Simulation summary

Crystal & Symmetry & Method & Remark & Pugh's ratio B/G & Speed of longitudinal sound waves [km/s] & Shear-wave speed cs [km/s] & Mean sound speed [km/s] & θD [K] & Minimal lattice thermal conductivity (k_min) [W/(m·K)] \\
\hline
thulium nitrate & P2₁/c & r2SCAN+rVV10 & - & 1.73 & 3.67 & 2.10 & 2.33 & 305 & 0.85 \\
A-site-ordered BaLaMn₂O₆ & - & r2SCAN+U & metallic, and in good metals electrons carry most of the heat & 1.68 & 6.84 & 3.94 & 4.38 & 570 & 1.6 \\
PdTiO₄ & Cmmm & r²SCAN & - & 2.76 & 7.80 & 3.86 & 4.33 & 588 & 1.8 \\
CdSb₂ & I4₁22 & r2SCAN+rVV10 & - & 2.29 & 3.02 & 1.59 & 1.77 & 167 & 0.35 \\
BaZn2 & Imma & r²SCAN & metallic, and in good metals electrons carry most of the heat & 3.60 & 2.73 & 1.23 & 1.39 & 140 & 0.33 \\
Hf₄CuGa₃ & Pmm2 & r²SCAN & metallic, and in good metals electrons carry most of the heat & 2.04 & 4.44 & 2.42 & 2.70 & 305 & 0.75 \\
V₆PtIn & Pm3̄ & r²SCAN & metallic, and in good metals electrons carry most of the heat & 1.82 & 5.49 & 3.09 & 3.44 & 419 & 1.1 \\
CuV6O15 & P1 & r2SCAN+U & - & 1.78 & 5.32 & 3.01 & 3.35 & 435 & 1.2 \\